Calculated properties

Formula & Symmetry & Method & Remark & Result \\
\hline
orthorhombic B3 Co1 Ni2 & Cmcm & r2SCAN & - & unit cell volume 187.4 Å³; number of formula units Z 4 \\
monoclinic Ge1 Ir2 O5 & P2$_{1}$/c & r2SCAN & - & unit cell volume (Z = 8) 670.1 Å³; volume per atom 10.47 Å³ \\
tetragonal Ge1 In1 Ti2 & P4/mmm & PBEsol & - & unit cell volume (4 atoms) 67.32 Å³ \\
monoclinic B12 Ca2 O21 Sr1 & Pm & r2SCAN & - & unit-cell volume (Z = 2) 589.0 Å³; volume per atom 8.180 Å³ \\
tetragonal Br3 Cl1 H4 Sr4 & I4mm & PBE & - & volume of the unit cell (Z = 2) 522.6 Å³ \\
tetragonal Bi2 In1 Ni2 Sn1 & P4$_{2}$/mcm & PET-OMat-S (machine-learned potential) & - & unit cell volume (Z = 2) 271.3 Å³; volume per atom 22.61 Å³ \\
monoclinic Hf1 Mn1 Se4 & C2/m & r2SCAN+rVV10 & - & conventional cell volume (12 atoms) 279.3 Å³; volume per atom 23.28 Å³ \\
triclinic Ir2 Sr13 & P$\bar{1}$ & r2SCAN & - & conventional cell volume 734.2 Å³; number of atoms in the cell 15 \\
CsKNaP & P-3m1 & PBEsol & - & cell volume V 271.0 Å³; number of formula units Z 2 \\
orthorhombic Nb1 Re1 & Cmmm & MACE-MPA-0 (machine-learned potential) & - & unit-cell volume 65.02 Å³; number of formula units Z 2; volume per atom 16.26 Å³ \\
rhombohedral Cu6 Pt1 & R$\bar{3}$m & GFN1-xTB (tight binding) & - & unit cell volume (hexagonal axes, 21 atoms) 304.0 Å³ \\
tetragonal As1 Rb1 S1 Zn2 & I$\bar{4}$m2 & PBE & - & cell volume V 277.6 Å³; number of atoms in the cell 10; volume per atom 27.76 Å³ \\
Ni3Zr8IrN8Se8 & R-3m & r2SCAN & - & conventional cell volume (hexagonal axes, 84 atoms) 1321 Å³; volume per atom 15.73 Å³ \\
tetragonal Nb1 O6 Pb1 Sr2 & P4/mmm & r2SCAN & - & unit cell volume 147.4 Å³; number of formula units Z 1 \\
CuPt-ordered InGaSb$_{2}$ & - & PBE & - & cell volume (hexagonal axes) 399.2 Å³; number of formula units Z 3 \\
monoclinic N5 Nb1 Ti4 & C2/m & PET-OMAD-S (machine-learned potential) & - & conventional cell volume 190.7 Å³; number of atoms in the cell 20; volume per atom 9.533 Å³ \\
monoclinic Ge1 P4 Sn2 & P2$_{1}$/m & PET-OMAD-S (machine-learned potential) & - & unit cell volume 368.4 Å³; number of atoms in the cell 14; volume per atom 26.31 Å³ \\
Cs8CoAu8I16Br7 & P1 & r2SCAN+rVV10 & - & unit-cell volume (Z = 1) 1540 Å³ \\
tetragonal Co1 Li2 O2 S2 Sr2 & I4/mmm & MACE-MPA-0 (machine-learned potential) & doubtful: it relaxed to a cell whose proportions differ from the given one's by over 8% & cell volume V (Z = 2) 290.6 Å³; volume per atom 16.14 Å³ \\
cubic C6 Cr23 & Fm$\bar{3}$m & vdW-DF2 & - & unit cell volume (Z = 4) 1235 Å³ \\
tetragonal Mg1 Rh2 Ta1 & P4/mmm & PBEsol+SOC & doubtful: it relaxed to a cell whose proportions differ from the given one's by over 8% & volume of the unit cell (4 atoms) 61.46 Å³ \\
orthorhombic Bi2 Ga1 In1 & Amm2 & PBEsol & - & volume of the unit cell 1106 Å³; number of formula units Z 8; volume per atom 34.57 Å³ \\
Ca6Se3TeS2 & C2/m & r2SCAN & - & cell volume V 628.0 Å³; number of formula units Z 2 \\
KGaS2 & I-42d & PBE & - & volume of the unit cell 420.6 Å³; number of atoms in the cell 16; volume per atom 26.29 Å³ \\
tetragonal Ge1 S1 Te4 Zn4 & I4mm & r2SCAN & - & unit cell volume 478.4 Å³; number of atoms in the cell 20 \\
monoclinic Rb2 Se5 Si2 & C2/c & PBEsol & - & unit cell volume (72 atoms) 2327 Å³; volume per atom 32.33 Å³ \\
orthorhombic Al1 Ga3 In1 Sb5 & Imm2 & PBE & - & volume of the unit cell (20 atoms) 626.3 Å³ \\
tetragonal Al1 Sn3 & P4/mmm & PBE & - & unit cell volume 100.9 Å³; number of atoms in the cell 4 \\
TbScO3 & Pnma & r2SCAN & - & unit cell volume 246.2 Å³; number of formula units Z 4 \\
PbCd2Se3 & Imm2 & PBEsol & - & volume of the unit cell 374.6 Å³; number of atoms in the cell 12; volume per atom 31.22 Å³ \\
orthorhombic Cs2 Np1 O6 & Immm & r2SCAN & - & volume of the conventional unit cell 388.3 Å³; number of atoms in the cell 18; volume per atom 21.57 Å³ \\
SrIrIn4 & Pmma & PET-MAD-S 1.6 (machine-learned potential) & - & unit cell volume (Z = 2) 289.7 Å³; volume per atom 24.14 Å³ \\